Calculated properties

| formula | symmetry | functional | lowest zone-centre optic mode frequency (negative when imaginary) [cm⁻¹] |
|---|---|---|---|
| CdHgZn5S7 | R3m | MACE-MPA-0+D3(BJ) (machine-learned potential) | 22.26 |